Simulation summary

monoclinic GaInO3 in C2/m
functional: DFT (PBEsol)
cell volume: 251.5 Å³
number of formula units Z: 4

Li2ScRhSi2 in P-1, triclinic
functional: DFT (r2SCAN)
cell volume (12 atoms): 177.4 Å³
volume per atom: 14.78 Å³

CaEuAlO4 in I4mm
functional: DFT (r2SCAN)
cell volume (Z = 2): 160.9 Å³

AuAgTe4 in P2/c
functional: DFT (r2SCAN)
cell volume: 352.4 Å³
number of formula units Z: 2

Fe6Pd7In13 in R-3
functional: DFT (PBE)
cell volume (hexagonal axes): 1395 Å³
number of formula units Z: 3

Ni8Li3Cu in P-3m1, trigonal
functional: DFT (r2SCAN)
cell volume (12 atoms): 130.4 Å³

Fe13Ti7O30 in P1, triclinic
functional: DFT (r2SCAN)
cell volume: 511.0 Å³
number of atoms in the cell: 50

Ir4SiGe3 in R3, rhombohedral
functional: DFT (PBEsol)
cell volume (hexagonal axes, 24 atoms): 338.1 Å³

Lu2MgGeO6 in P21/c, monoclinic
functional: hybrid DFT (HSE06)
cell volume: 213.0 Å³
number of formula units Z: 2

Au5SbS4 in P-1, triclinic
functional: PET-MAD-S 1.6 (machine-learned potential)
cell volume: 223.2 Å³
number of atoms in the cell: 10

4H-ZnS
functional: DFT (PBE)
cell volume: 161.1 Å³
number of atoms in the cell: 8
volume per atom: 20.13 Å³

BaSmCuTeSe2 in Cmcm
functional: r²SCAN+rVV10
cell volume: 691.4 Å³
number of atoms in the cell: 24
volume per atom: 28.81 Å³